r2SCAN + spin-orbit coupling run on Y4Te3Se2S2 (C2/m) finished: intrinsic Seebeck coefficient along the direction of highest electrical conductivity at 900 K = -913 μV/K, intrinsic thermopower along the second most conductive direction at 900 K = 470 μV/K, zero-doping Seebeck coefficient at 900 K in the third most conductive principal direction = 528 μV/K
HSE06 + spin-orbit coupling run on TlAu3Rb2 (Pmma) finished: intrinsic a-axis thermopower at 300 K = 10 μV/K, intrinsic a-axis thermopower at 600 K = 25 μV/K, intrinsic a-axis thermopower at 900 K = 32 μV/K, b-axis Seebeck coefficient α_b (undoped, T = 300 K) = -18 μV/K, b-axis Seebeck coefficient α_b (undoped, T = 600 K) = -36 μV/K, b-axis Seebeck coefficient α_b (undoped, T = 900 K) = -54 μV/K
r2SCAN + spin-orbit coupling run on Sn2Cd2Sb3P (C2) (remark: The undoped crystal's own electrons and holes change the coefficient by 10 μV/K or more up to 10¹⁸ per cm³ at 300 K, up to 10¹⁹ at 600 K and up to 10²⁰ at 900 K, and the second set's often at heavier doping and lower temperature too. Those values, of which some even have their sign reversed, hang on the gap, and on giving electrons and holes the same relaxation time. r2SCAN usually makes a gap too narrow. HSE06 gives these bands a gap of 0.26 eV) finished: intrinsic Seebeck coefficient along the direction of highest electrical conductivity at 300 K = -70 μV/K, intrinsic Seebeck coefficient along the direction of highest electrical conductivity at 600 K = -57 μV/K, intrinsic Seebeck coefficient along the direction of highest electrical conductivity at 900 K = -55 μV/K, intrinsic thermopower along the second most conductive direction at 600 K = -75 μV/K, intrinsic thermopower along the second most conductive direction at 900 K = -89 μV/K
HSE06 + spin-orbit coupling run on 6R-CaGe2 (R-3m) finished: intrinsic a-axis thermopower at 300 K = -56 μV/K, intrinsic a-axis thermopower at 600 K = -88 μV/K, intrinsic a-axis thermopower at 900 K = -106 μV/K, S_c (undoped, 300 K) = -7 μV/K, S_c (undoped, 600 K) = -4 μV/K
r2SCAN + spin-orbit coupling run on full-Heusler AlVFe2 (remark: The undoped crystal's own electrons and holes change the coefficient by 10 μV/K or more up to 10¹⁹ per cm³ at 300 K, up to 10²⁰ at 600 K and up to 10²⁰ at 900 K, and the second set's often at heavier doping and lower temperature too. Those values, of which some even have their sign reversed, hang on the gap, and on giving electrons and holes the same relaxation time) finished: Seebeck coefficient α at 300 K without doping = -152 μV/K, Seebeck coefficient α at 600 K without doping = -89 μV/K, Seebeck coefficient α at 900 K without doping = -64 μV/K
HSE06 + spin-orbit coupling run on ZrS2 (R-3m) finished: intrinsic a-axis thermopower at 900 K = -496 μV/K, S_c (undoped, 900 K) = 238 μV/K
r2SCAN + spin-orbit coupling run on AlAgSiTe4 (I-4) finished: intrinsic a-axis thermopower at 600 K = -22 μV/K, intrinsic a-axis thermopower at 900 K = -57 μV/K, S_c (undoped, 600 K) = -390 μV/K, S_c (undoped, 900 K) = -303 μV/K
r2SCAN + spin-orbit coupling run on Ba8Bi4H2O (I4/mmm) (remark: The undoped crystal's own electrons and holes change the coefficient by 10 μV/K or more up to 10¹⁸ per cm³ at 600 K and up to 10¹⁹ at 900 K, and the second set's often at heavier doping and lower temperature too. Those values hang on the gap, and on giving electrons and holes the same relaxation time. r2SCAN usually makes a gap too narrow) finished: intrinsic a-axis thermopower at 600 K = 60 μV/K, intrinsic a-axis thermopower at 900 K = 57 μV/K